Computed values

InLa₂Zn in No. 25; DFT (PBEsol); lowest Γ-point phonon frequency excluding acoustic modes (imaginary reported as negative) 47.13 cm-1
Fe₃La₂Ni in No. 166; DFT (r2SCAN); mean La Bader volume 20.8 Å³; mean Ni Bader volume 16.9 Å³; mean Fe Bader volume 16.1 Å³
Sc2HfN2 in R-3m; DFT (r2SCAN); (ρλ)_max (worst transport axis) 40.3 ×10⁻¹⁶ Ω m²
C₁₁H₁₁N₃O₂ in No. 2; r²SCAN+rVV10; electron density-of-states effective mass 6.1 m_0; effective conduction band density of states (300 K) 3.8e+20 per cm³; energy difference between the first and second conduction bands 0.30 eV; m_h 3.3 m_0; valence band DOS mass 3.8 m_0; valence-band effective DOS at 300 K 1.9e+20 per cm³
CCuNS in No. 186, ε_biax = +1% in the (10-10) plane; optPBE-vdW; ΔE vs. the undeformed cell 1.107 meV per atom; mean biaxial stress (tension positive) 1.099 GPa
AuO₆ScSr₂ in No. 225; hybrid DFT (HSE06); calculated E_g (direct) 3.27 eV; calculated band gap with SOC 3.20 eV; calculated direct band gap with SOC 3.20 eV
Cu₄Y₃Zn₄ in No. 71; DFT (r2SCAN); unscreened plasma energy of the conduction electrons 4.26 eV; unscreened plasma energy (minimum over polarisation directions) 3.79 eV; lowest plasmon energy ħω_pl 13.14 eV; localised surface plasmon Q factor (−ε_1/ε_2) for 633 nm light 0.81; absorptance averaged over the solar spectrum in the opaque limit 31 %; fraction of daylight transmitted by a 10-nm-thick film 34 %
ordered Ga₀.₅Al₀.₅BP₂ in No. 6, ε_biax = -1.6% in the (100) plane; DFT (r2SCAN); atomic volume 15.5 Å^3/atom
Fe₄SbZr in No. 216; DFT (r2SCAN); number of electrons in occupied 4d states per Zr atom 3.3; Zr 4d-band center vs. E_F (occupied states) -2.54 eV; number of electrons in occupied 3d states per Fe atom 6.8; Fe 3d-band center vs. E_F (occupied states) -2.50 eV; number of electrons in occupied 5s states per Sb atom 1.6; Sb 5s-band center vs. E_F (occupied states) -10.68 eV
FeO₆PaTc in No. 163; r²SCAN+U; energy above hull (E_hull) 151 meV per atom; ρ 7.40 g/cm³; formation energy E_f calculated with spin–orbit coupling (SOC) -2.460 eV atom⁻¹
Si2Te3S in Cm; HSE06 + SOC; intrinsic Seebeck coefficient at 900 K with DOS scattering -773 μV K⁻¹
hexagonal Y2O2S in P-3m1, O on S's site; DD-RSH-CAM; ε(0/+) − E_v 0.29 eV; E_c − ε(0/+) 4.59 eV; ε(-/0) − E_v 4.54 eV; E_c − ε(-/0) 0.35 eV; ε(2-/-) − E_v 4.64 eV; E_c − ε(2-/-) 0.24 eV
AgLaZn₃ in No. 194; DFT (r2SCAN); number of electrons in occupied 3d states per Zn atom 10; Zn 3d-band center vs. E_F (occupied states) -7.45 eV
Ru₅Si₄Ti in No. 123; DFT (r2SCAN); ρ 8.660 g/cm³; mean nearest-neighbour distance 2.537 angstrom; unit cell dimension a 2.948 angstrom; c-axis length 14.69 angstrom; mean bond length between the Ti site and its 8 nearest neighbours 2.613 angstrom
GdRe₄Si₂ in No. 58; DFT (r2SCAN); Gd spin moment magnitude (with SOC) 7.02 μB
PRbSn in No. 156; DFT (PBEsol); Θ_D (elastic) 211.5 K